r²SCAN+U run on Fe2Ca7O10 (P-1) finished: volume of the unit cell = 263.1 Å³, number of formula units Z = 1
r2SCAN run on Ni2Mg3Si3 (Cmcm) finished: volume of the conventional unit cell (Z = 4) = 482.6 Å³
PBE run on LiAg3O2 (Ibam) finished: volume of the unit cell (24 atoms) = 348.5 Å³
r²SCAN+rVV10 run on Y2CI2 (R-3m) finished: unit cell volume (hexagonal axes) = 404.2 Å³, number of formula units Z = 3
PBEsol run on TiNi4Al5 (P4/mmm) finished: cell volume V = 125.2 Å³, number of atoms in the cell = 10
HSE06+D3 run on TeO2 (Pbcn) finished: unit cell volume (12 atoms) = 197.2 Å³
r2SCAN run on In3Se4 (P-3m1) finished: conventional cell volume (14 atoms) = 410.6 Å³
PBE run on BaPd (Cmcm) finished: cell volume V = 249.5 Å³, number of formula units Z = 4, volume per atom = 31.19 Å³
r2SCAN run on Fe3Ti (Fm-3m) finished: volume of the unit cell = 198.9 Å³, number of atoms in the cell = 16
PBEsol run on pyrite-type PtSb2 finished: unit cell volume (Z = 4) = 269.3 Å³
r²SCAN+D3(BJ)-ATM run on C8H7BrS2 (P-1) finished: unit cell volume (Z = 2) = 437.3 Å³
PET-OMat-S (machine-learned potential) run on SnNiCuCo (F-43m) finished: unit cell volume = 214.2 Å³, number of formula units Z = 4
RPBE run on hcp Y (P6_3/mmc) finished: volume of the unit cell = 68.24 Å³, number of atoms in the cell = 2, volume per atom = 34.12 Å³
r²SCAN+D3(BJ) run on AlNaCs2BrF5 (I4mm) finished: cell volume V = 398.8 Å³, number of atoms in the cell = 20
PBE run on MoCrCa2O8 (I-4m2) (remark: doubtful) finished: unit cell volume = 355.0 Å³, number of atoms in the cell = 24
r2SCAN run on ZrHfSb (Pnma) finished: volume of the conventional unit cell = 267.2 Å³, number of formula units Z = 4
r2SCAN run on LiCu3Si (Fm-3m) finished: volume of the unit cell = 1498 Å³, number of formula units Z = 24
SevenNet-l3i5 (machine-learned potential) run on InGaAsSb (P3m1) finished: conventional cell volume (4 atoms) = 118.7 Å³, volume per atom = 29.67 Å³
SG4 run on Ti2RuRh (Fm-3m) finished: conventional cell volume (16 atoms) = 228.4 Å³
WC run on rutile NiF2 finished: unit cell volume = 65.63 Å³, number of atoms in the cell = 6, volume per atom = 10.94 Å³
r2SCAN run on SnGe6Se3S2Te2 (Imm2) finished: volume of the conventional unit cell (28 atoms) = 694.4 Å³
r2SCAN run on BiLaK2S4 (P2/m) finished: volume of the unit cell (8 atoms) = 225.7 Å³
r2SCAN run on Rb2PoO3 (P2_1/c) finished: volume of the conventional unit cell (Z = 4) = 527.0 Å³, volume per atom = 21.96 Å³
r2SCAN run on AlCoB (P4/nmm) finished: volume of the unit cell (Z = 2) = 60.80 Å³